compound; theory; remark; work of interfacial separation [J m⁻²]
Fm-3m Pt(100) on Pca21 Bi2MoO6(110); r2SCAN+rVV10; this method failed a lab check: work of separation; 1.15